First-principles data

FePt2Zn (P4/mmm) | DFT-PBEsol | elastic constant C12: 104.5 GPa | elastic constant C13: 176.3 GPa | elastic constant C33: 280.5 GPa | elastic constant C44: 105.7 GPa | largest spin moment on one atom: 2.998 μB | Poisson's ratio (Hill average): 0.319